Computed values

## TlSrHoCl6 (P-31c)
r²SCAN+rVV10 results
remark: 4f levels left out
energy above hull: 54 meV/atom
density: 3.83 g/cm³
formation energy with spin-orbit coupling: -2.398 eV/atom

## Hf0.257Zr0.743S2 (P-3m1), random alloy
r²SCAN+rVV10 results
volume: 22.7 Å³/atom

## m-HfO2, Si on the Hf site complexed with Si on the Hf site
PBE0 results
remark: some electrons of Si_Hf–Si_Hf(-4) may be the host's own; Si_Hf–Si_Hf(-4) may not be converged
transition level above valence band (-2/-4): 5.82 eV

## trigonal BaSi2 (P-3m1), +3.6% shear strain between [0001] and [1-100]
r2SCAN results
density of states within about 0.2 eV of the Fermi level: 0.282 states/eV per atom
mean Fermi velocity: 5.679 10⁵ m/s
Drude plasma energy (mean over directions): 3.422 eV
resistivity times mean free path, ρλ (mean over directions): 28.27 10⁻¹⁶ Ω m²
energy relative to the unstrained cell: 5.198 meV/atom
shear stress: 1.779 GPa

## Na3Sc3ZrS8 (R-3m)
r2SCAN results
electron effective mass: 0.92 m_e

## cubic K2LiAlH6
r²SCAN+D3(BJ)-ATM results
remark: without LO-TO splitting
highest zone-center phonon: 1538 cm-1

## Hg3S2Cl2(100) [I213] on Ge(100) [Fd-3m]
r²SCAN+rVV10 with HSE06 band edges results
valence offset (film less substrate): -2.86 eV
conduction offset (film less substrate): -0.455 eV

## YLu5Ru4Ni2 (I4/mmm), at 3 GPa
HSE06 results
density of states within about 0.4 eV of the Fermi level: 0.352 states/eV per atom

## Ra2AmOsO6 (Fm-3m)
HSE06 results
calculated least direct gap: 1.39 eV

## Ba2LaMoO6 (P21/c)
r²SCAN+U results
other spins edge below the valence band top: 1.69 eV
other spins edge above the conduction band bottom: 0.48 eV

## CsCrBr3 (C2/c)
HSE06 results
calculated least direct gap: 2.85 eV

## LaTiRh2Zn (I-4m2)
PBEsol results
elastic constant C33: 178.1 GPa
elastic constant C44: 12.62 GPa
Poisson's ratio (Hill average): 0.418
longitudinal speed of sound in a polycrystal: 4.285 km/s
transverse speed of sound in a polycrystal: 1.608 km/s
elastic Debye temperature: 205.7 K